Computed values

- C15 Co2Y: rev-vdW-DF2 magnetic moment 1.37 μB/formula unit
- orthorhombic VBaS3: HSE06 hybrid DFT (remark: other calculations of this phase find no net moment) total magnetic moment 1.0 μB per formula unit
- SnRh3 (No. 194): r2SCAN meta-GGA net magnetic moment 0.00 μB per formula unit
- Mo3Fe3Ga2 (R-3m): PW91 (remark: another spin order may be lower) net magnetic moment 2.87 μB/formula unit
- SnLa4Te3 (No. 139): r2SCAN+rVV10 total spin moment 0.00 μB per formula unit
- Li2CoH5 (Cmcm): DFT (PBE) net moment 0.00 μB per formula unit
- La2CI2 (No. 166): r2SCAN+D4 total magnetic moment per formula unit 0.00 μB
- Au2Ni (No. 12): HISS (remark: another spin order may be lower) magnetic moment 0.94 μB/formula unit
- BaNaGe3Te (No. 63): r2SCAN+rVV10 magnetic moment per formula unit 0.00 μB
- Ni2FeV3Si3 (No. 38): r2SCAN meta-GGA net magnetic moment 0.00 μB per formula unit
- CrScF5 (No. 2): r2SCANh net moment per formula unit 0.00 μB
- K2TlAg3S3 (Cmcm): r2SCAN+rVV10 total spin moment per formula unit 0.00 μB
- Zr2GeTe (No. 194): r2SCAN meta-GGA total magnetic moment 0.00 μB/formula unit
- Mo3TiCs2O12 (No. 1): r2SCAN meta-GGA net moment per formula unit 0.00 μB
- FeBiBa2S5 (No. 62): r2SCAN+D4 (remark: in its own antiferromagnetic order) net magnetic moment per formula unit 0.00 μB
- TiNaKF6 (No. 129): r2SCAN meta-GGA net moment 0.00 μB/formula unit